compound; space group; system; functional; mean isomer shift against Ru metal [mm/s]
monoclinic Ba4ErO12Ru3; Cm; 99Ru nuclear gamma resonance (NGR) spectrum; r²SCAN; -0.11
tetragonal GaRu3V2; P4/mmm; 99Ru nuclear gamma resonance (NGR) spectrum; r²SCAN; -0.13
orthorhombic B2HfNb2Ru5; Cmmm; 99Ru nuclear gamma resonance (NGR) spectrum; r²SCAN; -0.12
monoclinic InNb5Ru6; P2/m; 99Ru nuclear gamma resonance (NGR) spectrum; r²SCAN; -0.09
orthorhombic Ru3Ta; Pnma; 99Ru nuclear gamma resonance (NGR) spectrum; r²SCAN; 0.02
orthorhombic Ru5V3; Pbam; 99Ru nuclear gamma resonance (NGR) spectrum; r²SCAN; 0.02